DFT results

At the PBEsol level, BaMgSn2Te4 (P2/m) shows a unit cell volume of 262.8 Å³, a number of atoms in the cell of 8 and a volume per atom of 32.85 Å³.
According to PET-OMAD-S (machine-learned potential), niobium phosphide (NbP) (I4_1md) has a unit cell volume (8 atoms) of 124.6 Å³.
According to HSEsol, Aurivillius-phase strontium bismuth niobate (Cmc2_1) has a unit cell volume (56 atoms) of 753.8 Å³.
According to r2SCAN, U2Ta6N7 (Fm-3m) has a unit cell volume (60 atoms) of 726.0 Å³.
At the PBE level, CdNiTm4 (F-43m) shows a unit cell volume of 2358 Å³ and a number of formula units Z of 16.
According to PET-OMat-S (machine-learned potential), Al3As3Mn6Zr (P-6m2) has a unit cell volume of 184.9 Å³ and a number of formula units Z of 1.
According to r2SCAN+U, CoIrO6Zn (P-31c) has a unit cell volume of 182.7 Å³ and a number of formula units Z of 2.
At the LAK level, InO2SY (P4mm) shows a unit cell volume (5 atoms) of 91.17 Å³ and a volume per atom of 18.23 Å³.
According to r2SCAN+U, CoF9K2Ni2 (P3m1) has a unit cell volume (14 atoms) of 185.4 Å³.
According to r2SCAN, HB3O4 (I212121) has a unit cell volume of 692.5 Å³, a number of atoms in the cell of 32 and a volume per atom of 21.64 Å³.
According to PET-OMat-S (machine-learned potential), Na4NiO4 (C2/m) has a unit cell volume of 246.9 Å³, a number of atoms in the cell of 18 and a volume per atom of 13.72 Å³.
At the PBEsol level, ClCs2GaH4 (P4/mmm) shows a unit cell volume (Z = 1) of 205.8 Å³ and a volume per atom of 25.72 Å³.
At the MACE-MPA-0 (machine-learned potential) level, Al12Hf3Zr (Amm2) shows a unit cell volume of 543.1 Å³, a number of atoms in the cell of 32 and a volume per atom of 16.97 Å³.
According to SevenNet-l3i5 (machine-learned potential), CoFePdPt (I-4m2) has a unit cell volume of 110.2 Å³ and a number of atoms in the cell of 8.
According to r2SCAN, AgReZr2 (P4/mmm) has a unit cell volume (4 atoms) of 76.60 Å³.
At the MACE-MPA-0 (machine-learned potential) level, CGePb2 (P-4m2) shows a unit cell volume of 99.89 Å³, a number of atoms in the cell of 4 and a volume per atom of 24.97 Å³.
According to r2SCAN, Rh4As (Cmmm) has a unit cell volume (10 atoms) of 148.9 Å³.
According to r2SCAN, Ge2RhTm2 (C2/m) has a unit cell volume of 394.2 Å³ and a number of formula units Z of 4.
At the r2SCAN level, AgAuInZr (F-43m) shows a unit cell volume (Z = 4) of 309.0 Å³ and a volume per atom of 19.31 Å³.
According to HSE06, SeTi3 (Cmcm) has a unit cell volume of 256.8 Å³, a number of atoms in the cell of 16 and a volume per atom of 16.05 Å³.
According to r2SCAN+rVV10, F6MgPb (R-3) has a unit cell volume (hexagonal axes, 24 atoms) of 314.4 Å³.
At the r2SCAN level, BaCd (Pm-3m) shows a unit cell volume (2 atoms) of 76.14 Å³.
At the HSE06 level, GeMoNb2Si (Pmc2_1) shows a unit cell volume of 155.8 Å³ and a number of formula units Z of 2.
According to r2SCAN+rVV10, GdGe16PTe30 (P1) has a unit cell volume (48 atoms) of 1581 Å³.
According to HSE06, KNiO2 (P41212) has a unit cell volume of 246.9 Å³ and a number of atoms in the cell of 16.
At the PBEsol level, CuO2Rh (P6_3/mmc) shows a unit cell volume (8 atoms) of 92.26 Å³.
At the PET-MAD-S 1.6 (machine-learned potential) level, Al3In4P7 (R3m) shows a unit cell volume (hexagonal axes) of 983.7 Å³ and a number of formula units Z of 3.
At the HSE06 level, Br5Cs2In (I4mm) shows a unit cell volume (16 atoms) of 698.9 Å³.
According to PBEsol, O6PbSnTi2 (P4/mmm) has a unit cell volume of 119.5 Å³ and a number of formula units Z of 1.
According to r2SCAN, CsHgF4 (C2/c) has a unit cell volume (Z = 4) of 476.4 Å³ and a volume per atom of 19.85 Å³.
At the HSE06 level, CoNi5Si3 (I-4m2) shows a unit cell volume of 214.3 Å³ and a number of atoms in the cell of 18.
At the r2SCAN level, WC-type tantalum monocarbide shows a unit cell volume (Z = 1) of 23.08 Å³ and a volume per atom of 11.54 Å³.